First-principles data

According to WC, rhombohedral Ti2BTe (R-3m, no. 166) has a unit cell volume (hexagonal axes, 12 atoms) of 193.1 Å³. At the PET-OMat-S (machine-learned potential) level, monoclinic Ni3PdSi4 (Pm, no. 6) shows a unit cell volume (Z = 1) of 103.0 Å³. According to DFT (r2SCAN), LaPdPtGe2 (P4/nmm) has a unit cell volume (10 atoms) of 194.6 Å³. At the PET-OMat-S (machine-learned potential) level, cubic MoLiCsS4 (F-43m, no. 216) shows a unit cell volume (Z = 4) of 1152 Å³. According to DFT (r2SCAN), trigonal YLiTe2 (P-3m1, no. 164) has a unit cell volume (Z = 1) of 114.9 Å³ and a volume per atom of 28.73 Å³. According to DFT-PBEsol, hexagonal cesium cobalt trichloride (CsCoCl3) (P6_3/mmc, no. 194) has a unit cell volume of 254.9 Å³, a number of atoms in the cell of 10 and a volume per atom of 25.49 Å³. According to HSE12s, Ti6PtAl (Pm-3) has a unit cell volume of 129.4 Å³ and a number of atoms in the cell of 8. According to GFN1-xTB (tight binding), 15R-silicon carbide has a unit cell volume (hexagonal axes) of 338.7 Å³ and a number of atoms in the cell of 30.